Calculated properties

α-alumina, pair made of Ga incorporated on the Al sublattice and the Cu interstitial
functional: HSE06
remark: the host may rearrange around Ga_Al–Cu_i(-1); shallow levels aren't counted
lowest stable charge state q_min: -1 e

Si2N2O (space group Cmc21), F on O's site next to N on O's site
functional: HSE06
remark: F_O–N_O(-2) has rearranged away from the named sites; shallow levels aren't counted
lowest stable charge state q_min: -2 e